Within HSE06 with spin–orbit coupling, mobile holes (h⁺) in ordered Ga0.5Al0.5N (Pmc2_1) is found to have a maximum power factor divided by relaxation time at 300 K of 15 ×10¹⁰ W/(m K² s), a maximum power factor divided by relaxation time at 600 K of 42 ×10¹⁰ W/(m K² s) and a maximum power factor divided by relaxation time at 900 K of 67 ×10¹⁰ W/(m K² s). Conduction-band electrons in Ag3SbO4 (P4_122) was studied in HSE06 with spin–orbit coupling, where its maximum power factor divided by relaxation time at 300 K equals 2.5 ×10¹⁰ W/(m K² s), its maximum power factor divided by relaxation time at 600 K equals 6.9 ×10¹⁰ W/(m K² s) and its maximum power factor divided by relaxation time at 900 K equals 12 ×10¹⁰ W/(m K² s). Within HSE06 hybrid DFT, mobile holes (h⁺) in TmAgSi (P-62m) is found to have a maximum power factor divided by relaxation time at 300 K of 6.7 ×10¹⁰ W/(m K² s), a maximum power factor divided by relaxation time at 600 K of 13 ×10¹⁰ W/(m K² s) and a maximum power factor divided by relaxation time at 900 K of 18 ×10¹⁰ W/(m K² s). Within r2SCAN with spin–orbit coupling, mobile holes (h⁺) in SrSb2F12 (P-1) (remark: The holes are so heavy that they may hop rather than move in bands, which the calculation assumes) is found to have a maximum power factor divided by relaxation time at 300 K of 6.4 ×10¹⁰ W/(m K² s), a maximum power factor divided by relaxation time at 600 K of 6.8 ×10¹⁰ W/(m K² s) and a maximum power factor divided by relaxation time at 900 K of 6.6 ×10¹⁰ W/(m K² s). Mobile holes (h⁺) in BeCN2 (I-42d) was studied in HSE06 with spin–orbit coupling, where its maximum power factor divided by relaxation time at 300 K equals 21 ×10¹⁰ W/(m K² s), its maximum power factor divided by relaxation time at 600 K equals 46 ×10¹⁰ W/(m K² s) and its maximum power factor divided by relaxation time at 900 K equals 64 ×10¹⁰ W/(m K² s). Within r2SCAN with spin–orbit coupling, conduction-band electrons in C-type Y2O3 is found to have a maximum power factor divided by relaxation time at 300 K of 3.0 ×10¹⁰ W/(m K² s), a maximum power factor divided by relaxation time at 600 K of 8.0 ×10¹⁰ W/(m K² s) and a maximum power factor divided by relaxation time at 900 K of 13 ×10¹⁰ W/(m K² s). Within r2SCAN with spin–orbit coupling, mobile holes (h⁺) in Ca4BiAsO (I4mm) is found to have a max. power factor/τ (Seebeck magnitude ≥ 100 μV/K, T = 600 K) of 10 ×10¹⁰ W/(m K² s) and a max. power factor/τ (Seebeck magnitude ≥ 100 μV/K, T = 900 K) of 20 ×10¹⁰ W/(m K² s). Within HSE06 with spin–orbit coupling, mobile holes (h⁺) in AlGeSe (R-3m) is found to have a maximum power factor divided by relaxation time at 300 K of 4.4 ×10¹⁰ W/(m K² s), a maximum power factor divided by relaxation time at 600 K of 12 ×10¹⁰ W/(m K² s) and a maximum power factor divided by relaxation time at 900 K of 21 ×10¹⁰ W/(m K² s). Within r2SCAN with spin–orbit coupling, holes in Li(NH3)B3H8 (Cc) (remark: The holes are so heavy that they may hop rather than move in bands, which the calculation assumes) is found to have a maximum power factor divided by relaxation time at 300 K of 10 ×10¹⁰ W/(m K² s), a maximum power factor divided by relaxation time at 600 K of 10 ×10¹⁰ W/(m K² s) and a maximum power factor divided by relaxation time at 900 K of 11 ×10¹⁰ W/(m K² s). Within HSE06 with spin–orbit coupling, mobile holes (h⁺) in SrMg2Sb2 (P-3m1) is found to have a maximum power factor divided by relaxation time at 300 K of 4.8 ×10¹⁰ W/(m K² s), a maximum power factor divided by relaxation time at 600 K of 13 ×10¹⁰ W/(m K² s) and a maximum power factor divided by relaxation time at 900 K of 24 ×10¹⁰ W/(m K² s). Within r2SCAN with spin–orbit coupling, mobile holes (h⁺) in Sr3Al2WO9 (P-3m1) is found to have a maximum power factor divided by relaxation time at 300 K of 20 ×10¹⁰ W/(m K² s), a maximum power factor divided by relaxation time at 600 K of 51 ×10¹⁰ W/(m K² s) and a maximum power factor divided by relaxation time at 900 K of 69 ×10¹⁰ W/(m K² s). Conduction-band electrons in ordered Ba0.2Sr0.8S (Immm) was studied in HSE06 with spin–orbit coupling, where its maximum power factor divided by relaxation time at 300 K equals 9.3 ×10¹⁰ W/(m K² s), its maximum power factor divided by relaxation time at 600 K equals 25 ×10¹⁰ W/(m K² s) and its maximum power factor divided by relaxation time at 900 K equals 48 ×10¹⁰ W/(m K² s). Within HSE06 with spin–orbit coupling, mobile holes (h⁺) in La6MoO12 (R-3) (remark: The holes are so heavy that they may hop rather than move in bands, which the calculation assumes) is found to have a maximum power factor divided by relaxation time at 300 K of 16 ×10¹⁰ W/(m K² s), a maximum power factor divided by relaxation time at 600 K of 17 ×10¹⁰ W/(m K² s) and a maximum power factor divided by relaxation time at 900 K of 15 ×10¹⁰ W/(m K² s). Mobile holes (h⁺) in Cs2Pd3Se4 (Fmmm) was studied in HSE06 with spin–orbit coupling, where its maximum power factor divided by relaxation time at 300 K equals 14 ×10¹⁰ W/(m K² s), its maximum power factor divided by relaxation time at 600 K equals 25 ×10¹⁰ W/(m K² s) and its maximum power factor divided by relaxation time at 900 K equals 31 ×10¹⁰ W/(m K² s). Conduction-band electrons in Ba2MgB2S6 (C2/m) was studied in r2SCAN with spin–orbit coupling, where its maximum power factor divided by relaxation time at 300 K equals 7.7 ×10¹⁰ W/(m K² s), its maximum power factor divided by relaxation time at 600 K equals 17 ×10¹⁰ W/(m K² s) and its maximum power factor divided by relaxation time at 900 K equals 26 ×10¹⁰ W/(m K² s). Conduction-band electrons in Ag2MgGeO4 (I-4) was studied in r2SCAN with spin–orbit coupling (remark: The undoped crystal's own electrons and holes change the coefficient by 10 μV/K or more up to 10¹⁸ per cm³ at 900 K, and the second set's often at heavier doping and lower temperature too. Those values hang on the gap, and on giving electrons and holes the same relaxation time. r2SCAN usually makes a gap too narrow. HSE06 gives these bands a gap of 1.93 eV), where its maximum power factor divided by relaxation time at 300 K equals 2.3 ×10¹⁰ W/(m K² s), its maximum power factor divided by relaxation time at 600 K equals 6.3 ×10¹⁰ W/(m K² s) and its maximum power factor divided by relaxation time at 900 K equals 11 ×10¹⁰ W/(m K² s).